{"compound": "TiMoAuAl", "space_group": "Pmmm", "method": "DFT (r2SCAN)", "3d-projected local density of states at the Fermi level per eV per titanium atom": 0.65, "4d-projected local density of states at the Fermi level per eV per molybdenum atom": 1.04, "5d-projected local density of states at the Fermi level per eV per gold atom": 0.093, "3p-projected local density of states at the Fermi level per eV per aluminum atom": 0.16}
{"compound": "amorphous Te-Sn-Sb (13 at.% Sn and 8 at.% Sb, balance Te)", "method": "r2SCAN+rVV10", "remark": "a learned potential made the glass; this method failed its lab check; its conductivities tend to be low", "thermal conductivity at 100 K from Allen-Feldman theory [W/(m·K)]": 0.154, "thermal conductivity at 150 K from Allen-Feldman theory [W/(m·K)]": 0.159, "thermal conductivity at 200 K from Allen-Feldman theory [W/(m·K)]": 0.161, "thermal conductivity at 250 K from Allen-Feldman theory [W/(m·K)]": 0.162, "thermal conductivity at 400 K from Allen-Feldman theory [W/(m·K)]": 0.163, "thermal conductivity at 500 K from Allen-Feldman theory [W/(m·K)]": 0.163}